Within r²SCAN+rVV10, C20H26CoF8N4O10 (space group P-1) is found to have a 24 component of the elastic stiffness tensor in Voigt notation of 1.6 GPa, a 25 component of the elastic stiffness tensor in Voigt notation of 1.2 GPa, a 26 component of the elastic stiffness tensor in Voigt notation of -2.0 GPa, a 34 component of the elastic stiffness tensor in Voigt notation of 8.0 GPa, a 35 component of the elastic stiffness tensor in Voigt notation of 0.5 GPa and a 36 component of the elastic stiffness tensor in Voigt notation of 1.3 GPa.
SrLaMgTaO6 (space group Pc) was studied in DFT-r2SCAN, where its 11 component of the elastic stiffness tensor in Voigt notation equals 276 GPa, its 12 component of the elastic stiffness tensor in Voigt notation equals 92.9 GPa, its 13 component of the elastic stiffness tensor in Voigt notation equals 112 GPa, its 22 component of the elastic stiffness tensor in Voigt notation equals 234 GPa, its 23 component of the elastic stiffness tensor in Voigt notation equals 90.7 GPa and its 33 component of the elastic stiffness tensor in Voigt notation equals 249 GPa.
Pd6Zn (space group R-3m) was studied in DFT-r2SCAN (remark: elastically unstable), where its 11 component of the elastic stiffness tensor in Voigt notation equals 230 GPa, its 12 component of the elastic stiffness tensor in Voigt notation equals 165 GPa, its 13 component of the elastic stiffness tensor in Voigt notation equals 120 GPa, its 33 component of the elastic stiffness tensor in Voigt notation equals 275 GPa, its 44 component of the elastic stiffness tensor in Voigt notation equals 17.1 GPa and its 14 component of the elastic stiffness tensor in Voigt notation equals 43.0 GPa.
Within r²SCAN+rVV10, BaLaSb2Se6 (space group P21/c) is found to have a 11 component of the elastic stiffness tensor in Voigt notation of 47.8 GPa, a 12 component of the elastic stiffness tensor in Voigt notation of 16.0 GPa, a 13 component of the elastic stiffness tensor in Voigt notation of 30.8 GPa, a 22 component of the elastic stiffness tensor in Voigt notation of 66.8 GPa, a 23 component of the elastic stiffness tensor in Voigt notation of 34.4 GPa and a 33 component of the elastic stiffness tensor in Voigt notation of 69.2 GPa.
IrGeAs (space group P21/c) was studied in DFT-r2SCAN, where its 11 component of the elastic stiffness tensor in Voigt notation equals 277 GPa, its 12 component of the elastic stiffness tensor in Voigt notation equals 48.8 GPa, its 13 component of the elastic stiffness tensor in Voigt notation equals 105 GPa, its 22 component of the elastic stiffness tensor in Voigt notation equals 388 GPa, its 23 component of the elastic stiffness tensor in Voigt notation equals 116 GPa and its 33 component of the elastic stiffness tensor in Voigt notation equals 322 GPa.
AcPtI (space group P-3m1) was studied in r²SCAN+rVV10, where its 11 component of the elastic stiffness tensor in Voigt notation equals 61.9 GPa, its 12 component of the elastic stiffness tensor in Voigt notation equals 37.8 GPa, its 13 component of the elastic stiffness tensor in Voigt notation equals 15.5 GPa, its 33 component of the elastic stiffness tensor in Voigt notation equals 31.7 GPa, its 44 component of the elastic stiffness tensor in Voigt notation equals 9.5 GPa and its 14 component of the elastic stiffness tensor in Voigt notation equals 4.8 GPa.
Within DFT-r2SCAN, ScHfZn6 (space group Amm2) is found to have a 44 component of the elastic stiffness tensor in Voigt notation of 38.4 GPa, a 55 component of the elastic stiffness tensor in Voigt notation of 42.8 GPa and a 66 component of the elastic stiffness tensor in Voigt notation of 70.1 GPa.
Ca2BiAlO6 (space group P21/c) was studied in DFT-r2SCAN, where its 46 component of the elastic stiffness tensor in Voigt notation equals 8.8 GPa.